Simulation summary

Within DFT (r2SCAN), tetragonal RuPt2AuAl2 in P-4m2, no. 115 (same cell size and shape as RuPt2CuAl2) is found to have a c-axis resistivity scaling figure of merit (ρ0λ) of 47.58 10⁻¹⁶ Ω m².
Within DFT (r2SCAN), rhombohedral Zr2AuAl3 in R-3m, no. 166 is found to have a c-axis resistivity scaling figure of merit (ρ0λ) of 18.84 10⁻¹⁶ Ω m².
La2Ni2I in P-6m2 was studied in DFT (r2SCAN), where its c-axis resistivity scaling figure of merit (ρ0λ) equals 56.50 10⁻¹⁶ Ω m².
tetragonal LuCo2BGe in I4mm, no. 107 was studied in DFT (r2SCAN), where its c-axis resistivity scaling figure of merit (ρ0λ) equals 7.190 10⁻¹⁶ Ω m².
Within DFT (PBEsol), hexagonal ScRu3B2 in P6/mmm, no. 191 (same cell size and shape as LuRu3B2) is found to have a c-axis resistivity scaling figure of merit (ρ0λ) of 8.357 10⁻¹⁶ Ω m².